DFT results

Pr2Pd3Ge5 (space group Ibam) / r2SCAN / spectral width of the indefinite-permittivity range: 0.00 eV / interband ε2 averaged over 800–2500 nm: 42
Ba2Zn2Sn3 (space group Cmcm, No. 63) / r2SCAN / EFG Vzz (Zn): -2.60 ×10²¹ V/m² / ηQ(Zn): 0.60 / abs(CQ) for Zn: 7.66 MHz / highest nuclear quadrupole resonance frequency of zinc: 2.17 MHz
BiRhSe (space group P213, No. 198), N on the Se site, growth conditions giving the lowest defect formation energy / r2SCAN with HSE06 band edges / formation energy with the Fermi level at midgap: 3.87 eV
ZnO, S on the O site next to Cu on the Zn site / HSE06 (remark: Cu_Zn–S_O(+4) may not be converged; Cu_Zn–S_O can rearrange into a lower defect; the host may rearrange around S_O(+2)) / E_bind ((Cu_Zn-S_O)⁴⁺ formed from Cu_Zn⁺ + S_O²⁺ + h⁺, positive if bound): 1.21 eV
CaAs2O6 (space group P-31m, No. 162), temperature: 300 / r2SCAN / LTC in the direction of easiest heat flow at room temperature from the phonon Boltzmann equation at the r2SCAN level: 21.67 W/m-K / isotope-pure κph at room temperature, averaged over directions (BTE, r2SCAN): 17.19 W/m-K / 4-phonon to total scattering rate ratio for heat-carrying modes (phonon BTE, r2SCAN, 300 K): 3.7 % / phonon mean free path at 50% cumulative lattice thermal conductivity at room temperature (BTE, r2SCAN): 34.6 nm / lattice thermal conductivity along the a axis at room temperature from the Boltzmann transport equation with r2SCAN: 21.67 W/m-K / κ_lat,b (300 K, BTE, r2SCAN): 21.67 W/m-K
LiTlPdF6 (space group P42nm, No. 102) / r2SCAN / Néel transition temperature: 1.5 K / TMF: 20 K / Weiss constant θ: -20 K
Ru4Al3Ge (space group Pmmm) / r2SCAN / Fermi-level density of states: 0.67 per eV per atom
MgCu6Al6 (space group Immm, No. 71) / r2SCAN / dNN(Cu–Cu): 2.49 Å / minimum copper–aluminum bond distance d_min: 2.50 Å / dNN(Al–Al): 2.61 Å / minimum magnesium–aluminum bond distance d_min: 2.91 Å